Computed values

r2SCAN meta-GGA gives Sc3ZrSn2N2 [#156] a V/N of 17.0 Å^3/atom.